HSE06+D3 predicts that NaH4WNS4 (space group I-4) has a unit cell volume of 413.9 Å³ and a number of atoms in the cell of 22. DFT (PBE) predicts that monoclinic NaNiO2 (remark: not the ground state) has a cell volume (Z = 2) of 81.87 Å³. DFT-LDA predicts that Co2Ni2PbGe (space group P3m1) has a cell volume V (Z = 1) of 75.19 Å³ and a volume per atom of 12.53 Å³. DFT (PBE) gives LaTiO2Se (space group P4/mmm) a unit-cell volume of 82.94 Å³ and a number of formula units Z of 1. optB86b-vdW predicts that Zr3Cu (space group P4/mmm) has a cell volume of 79.53 Å³, a number of atoms in the cell of 4 and a volume per atom of 19.88 Å³. r2SCAN+rVV10 gives AgCuTiTe3 (space group C2/m) a cell volume V of 589.2 Å³, a number of formula units Z of 4 and a volume per atom of 24.55 Å³. vdW-DF-cx gives D03 Fe3Si a unit cell volume (Z = 4) of 170.7 Å³ and a volume per atom of 10.67 Å³. optPBE-vdW predicts that LiPS (space group P2_1/m) has a unit cell volume of 115.4 Å³ and a number of atoms in the cell of 6. r2SCAN meta-GGA gives LiVO3 (space group R3c) a cell volume V (hexagonal axes) of 283.2 Å³, a number of formula units Z of 6 and a volume per atom of 9.440 Å³. SevenNet-l3i5 (machine-learned potential) predicts that MnMg4S5 (space group P3m1) has a unit cell volume (Z = 2) of 456.2 Å³ and a volume per atom of 22.81 Å³. DFT (PBE) predicts that KF (space group Fm-3m) has a unit-cell volume (Z = 4) of 159.4 Å³ and a volume per atom of 19.92 Å³. r2SCAN+rVV10 predicts that Cs2PdWSe4 (space group Fddd) has a cell volume (Z = 8) of 2063 Å³ and a volume per atom of 32.24 Å³.